DFT results

Crystal, Theory, Unit cell volume (Z = 4) [Å³]
orthorhombic GaLaO3, DFT-HSE06, 235.9